Simulation summary

[PBEsol] CoIr2W in I4/mmm, tetragonal: unit cell volume (Z = 2) = 108.5 Å³, volume per atom = 13.56 Å³
[r2SCAN] YGe2 in P6/mmm, hexagonal: volume of the unit cell = 64.74 Å³, number of formula units Z = 1
[PBEsol] AlAs in P42/mnm: cell volume (Z = 4) = 192.4 Å³
[r2SCAN] ZrNi4Ru in F-43m: volume of the unit cell (Z = 4) = 303.6 Å³
[r2SCAN] PdRhSr6Ba2 in Fm-3m, cubic: unit cell volume = 1823 Å³, number of atoms in the cell = 40, volume per atom = 45.58 Å³
[MACE-MPA-0 (machine-learned potential)] AlInYN3 in P3m1, trigonal: unit cell volume (Z = 1) = 72.55 Å³
[PET-OMat-S (machine-learned potential)] PbMgCs2P2 in P-4m2, tetragonal: unit cell volume = 203.0 Å³, number of atoms in the cell = 6
[vdW-DF2] K3B6O10Cl in R3m, rhombohedral: conventional cell volume (hexagonal axes, Z = 3) = 812.4 Å³
[r2SCAN+rVV10] KH4Cl5 in P4/nmm, tetragonal: unit cell volume = 476.8 Å³, number of atoms in the cell = 20, volume per atom = 23.84 Å³
[r2SCAN+rVV10] Sn4PbS8 in R-3m, rhombohedral: volume of the conventional unit cell (hexagonal axes, Z = 3) = 1036 Å³
[PBEsol] LaGaPBi in C2221, orthorhombic: unit-cell volume (Z = 4) = 398.6 Å³
[r2SCAN] RuBa10O11 in Immm, orthorhombic: cell volume V = 892.3 Å³, number of formula units Z = 2
[HSE06] cubic perovskite TaKO3: unit-cell volume = 63.43 Å³, number of formula units Z = 1
[PET-OMat-S+D3(BJ) (machine-learned potential)] Cd8Zn3HgS2Se10 in P1: volume of the unit cell = 638.0 Å³, number of formula units Z = 1
[HSE06] V12PtCa3O32 in P1, triclinic: unit cell volume = 631.7 Å³, number of atoms in the cell = 48, volume per atom = 13.16 Å³
[r2SCAN] CoNb2Sb in P21/m, monoclinic: unit-cell volume (Z = 2) = 141.0 Å³
[SCAN] AgRbO2 in Pmmm, orthorhombic: volume of the unit cell (Z = 1) = 68.66 Å³
[PBE] In2CTe in Cm, monoclinic: volume of the conventional unit cell = 203.5 Å³, number of atoms in the cell = 8
[HSE06] AgCdBi in C2/m: cell volume V = 307.3 Å³, number of formula units Z = 4
[PBEsol] Co8MoNb2Ta in R3m, rhombohedral: conventional cell volume (hexagonal axes) = 434.1 Å³, number of atoms in the cell = 36
[PBEsol] scotlandite (PbSO3): volume of the conventional unit cell (10 atoms) = 144.4 Å³, volume per atom = 14.44 Å³
[r2SCAN+D3(BJ)] Pb2MgI6 in C2/m, monoclinic: conventional cell volume = 731.8 Å³, number of atoms in the cell = 18, volume per atom = 40.65 Å³
[r2SCAN+rVV10] ordered Ba0.5Sr0.5Zn in R3m, rhombohedral: unit-cell volume (hexagonal axes) = 436.0 Å³, number of atoms in the cell = 12, volume per atom = 36.33 Å³
[r2SCAN+rVV10] Pb6Bi2Se2S7 in R-3m: volume of the conventional unit cell (hexagonal axes, 51 atoms) = 1364 Å³